Calculated properties

1. MgAl2GeO6 (P21/c): r²SCAN conventional cell volume (40 atoms) 401.6 Å³
2. rhombohedral Li₂Ca₃Ge₂Te₄Se₂ (R3̄m): r2SCAN+rVV10 cell volume V (hexagonal axes, Z = 3) 1024 Å³
3. NbCu2CoAl2 (Pmma): r2SCAN+rVV10 unit cell volume 155.4 Å³, number of atoms in the cell 12
4. tetragonal intermetallic Pd₃Ag (I4/mmm): r²SCAN volume of the unit cell (Z = 2) 123.7 Å³
5. tetragonal thallium aluminum hydride (TlAlH₄) (I4/mcm): GGA-PBEsol conventional cell volume (Z = 4) 277.0 Å³
6. tetragonal intermetallic YPt₅Al₂ (I4/mmm): r²SCAN conventional cell volume 252.6 Å³, number of formula units Z 2
7. In2AlAs3 (Imm2): GGA-PBEsol unit cell volume (12 atoms) 315.3 Å³, volume per atom 26.28 Å³
8. monoclinic sodium trivanadate (NaV₃O₈) (P2₁/m): r²SCAN conventional cell volume 298.3 Å³, number of atoms in the cell 24, volume per atom 12.43 Å³
9. rhombohedral rubidium lead fluoride (RbPbF₃) (R3̄): r²SCAN volume of the unit cell (hexagonal axes) 633.0 Å³, number of formula units Z 6
10. tetragonal VNO (I4₁md): MS0 unit cell volume (Z = 4) 130.7 Å³, volume per atom 10.89 Å³
11. tetragonal actinium osmium silicide (AcOsSi) (P4/nmm): r²SCAN volume of the unit cell 141.8 Å³, number of formula units Z 2
12. tetragonal PbZn₄SSe₄ (I4̄m2): r²SCAN unit cell volume 494.5 Å³, number of atoms in the cell 20